Simulation summary

We ran r2SCAN on Sr4Bi2O (I4mm) and found that its unit cell volume is 445.2 Å³ and its number of atoms in the cell is 14.
When Cu₂GeO₄ (I4̄2m, no. 121) is calculated with PBEsol, the unit-cell volume is 162.7 Å³, the number of formula units Z is 2 and the volume per atom is 11.62 Å³.
When Be2PoTe (P3m1) is calculated with r2SCAN+rVV10, the unit-cell volume (4 atoms) is 94.64 Å³.
When SnGe₂Se₃ (I4/mmm, no. 139) is calculated with PBEsol, the cell volume is 278.7 Å³ and the number of atoms in the cell is 12.